DFT results

| Formula | Space group | System | Theory | Remark | Result |
|---|---|---|---|---|---|
| Ca<sub>6</sub>S<sub>5</sub>Se | C2/m | at T = 300 K | r²SCAN | - | median mean free path of heat-carrying phonons 48 nm; median speed of heat-carrying phonons 3.1 km/s; median τ of heat-carrying phonons 14 ps |
| In<sub>4</sub>Rb | I4/mmm | - | GGA-PBEsol | - | ρλ figure of merit for c-axis transport 50.17 10⁻¹⁶ Ω m² |
| Ag<sub>2</sub>BInS<sub>4</sub> | I-4 | - | r²SCAN | - | rms displacement of Ag along c at 298 K 0.167 Å; root mean square atomic displacement (Ag, ⊥ c, 298 K) 0.168 Å; rms displacement of In along c at 298 K 0.111 Å; root mean square atomic displacement (In, ⊥ c, 298 K) 0.112 Å; rms displacement of B along c at 298 K 0.102 Å; root mean square atomic displacement (B, ⊥ c, 298 K) 0.100 Å |
| IrLa<sub>8</sub>RuZn<sub>6</sub> | Cmmm | under 3 GPa | GGA-PBEsol | - | density of states N(E) averaged over approximately E<sub>F</sub> ± 0.4 eV 0.767 states/eV per atom |
| ordered Ta<sub>0.75</sub>Nb<sub>0.25</sub>C | Cmmm | - | r²SCAN | - | 450 nm reflectance 30 %; 550 nm reflectance 54 %; 633 nm reflectance 65 %; 650 nm reflectance 66 % |
| Na6Si3OS8 | P21/c | - | GGA-PBEsol | - | unit cell dimension a 6.778 Å; length of lattice vector b 14.333 Å; c-axis lattice parameter 17.421 Å; β 112.30 degrees |
| Ti2GeSi | P21/m | - | r²SCAN | - | real part of the relative permittivity at 633 nm 0.99; imaginary part of the dielectric function at 633 nm 19 |
| ordered Hf<sub>0.5</sub>Zr<sub>0.5</sub>O<sub>2</sub> | Pc | Si<sub>Hf</sub>–Ta<sub>Hf</sub> complex, ordered alloy | HSE | some electrons of Si_Hf–Ta_Hf(-2) may be the host's own | metastable charge-state transition level (-2/-3) referenced to the VBM 5.34 eV; metastable charge-state transition level (-2/-3) under the CBM 0.25 eV |